Computed values

IrNi₃Sc₂Ge₄ (P4̄m2, No. 115) | r2SCAN | reflectance (450 nm) 50 % | reflectance (550 nm) 50 % | reflectance (633 nm) 51 % | reflectance (650 nm) 51 %
Ag₂NiMg₄ (R3̄m, No. 166) | r2SCAN | reflectance (450 nm) 66 % | reflectance (550 nm) 64 % | reflectance (633 nm) 69 % | reflectance (650 nm) 70 %